DFT results

formula & symmetry & theory & result \\
\hline
lanthanum nickel germanide La$_{2}$Ni$_{3}$Ge & P$\bar{6}$m2, #187 & r2SCAN meta-GGA & unit-cell volume 120.7 Å³; number of atoms in the cell 6 \\
SbAsTa$_{2}$O$_{8}$ & P1, #1 & DFT (PBEsol) & unit cell volume (Z = 1) 156.1 Å³ \\
Re$_{4}$S$_{3}$Se$_{5}$ & Cm, #8 & PBE+D3(BJ) & unit cell volume (24 atoms) 452.0 Å³ \\
platinum silicide Pt$_{2}$Si$_{3}$ & P6$_{3}$/mmc, #194 & DFT-LDA & unit-cell volume (10 atoms) 155.8 Å³; volume per atom 15.58 Å³ \\
Lu2AsTe & P63/mmc & DFT (PBEsol) & volume of the conventional unit cell 193.5 Å³; number of atoms in the cell 8; volume per atom 24.19 Å³ \\
calcium lead tin oxide CaPbSn$_{2}$O$_{6}$ & Amm2, #38 & DFT (PBE) & volume of the conventional unit cell (20 atoms) 273.0 Å³ \\
gallium aluminum antimonide Ga$_{2}$AlSb$_{3}$ & P3m1, #156 & PET-MAD-S 1.6+D3(BJ) (machine-learned potential) & cell volume V 171.8 Å³; number of atoms in the cell 6 \\
TiAl2 & Pmmn & r2SCAN meta-GGA & cell volume 98.20 Å³; number of formula units Z 2 \\
BiTe & F-43m & r2SCAN meta-GGA & conventional cell volume (8 atoms) 371.0 Å³ \\
Ag2GeTe2S & Cmc21 & MACE-MPA-0 (machine-learned potential) & unit cell volume 695.9 Å³; number of atoms in the cell 24; volume per atom 29.00 Å³ \\
rock-salt zirconium nitride & - & r2SCAN meta-GGA & unit cell volume 96.21 Å³; number of atoms in the cell 8 \\
RuMoCN & P6$_{3}$mc, #186 & DFT-LDA & unit cell volume (8 atoms) 79.26 Å³ \\